Computed values

orthorhombic As2S5 in Fdd2 by derived from diffusion Monte Carlo on cohesion (with LDA's fixed nodes) and from the RPA on formation and cohesion (on r²SCAN's orbitals) -> cohesive-energy deficit in the random-phase approximation (RPA) 0.11 eV atom⁻¹